formula  symmetry  method  result
Ga3AsN2  I-4m2, #119  PET-OMat-S (machine-learned potential)  unit cell volume 181.7 Å³; number of atoms in the cell 12
Fe2Pd9Sn  P4/mmm  r²SCAN  unit cell volume (Z = 1) 179.4 Å³
Ba2SO  P-4m2, #115  BEEF-vdW  cell volume V (4 atoms) 137.2 Å³
TaMo  Pm-3m  MACE-MPA-0 (machine-learned potential)  volume of the conventional unit cell (Z = 1) 33.77 Å³